Sr$_{2}$RhAuN (P4/mmm); r2SCAN; C$_{11}$ 116 GPa; C$_{12}$ 28.2 GPa; C$_{13}$ 37.2 GPa; C$_{33}$ 294 GPa; C$_{44}$ 24.1 GPa; C$_{66}$ 25.5 GPa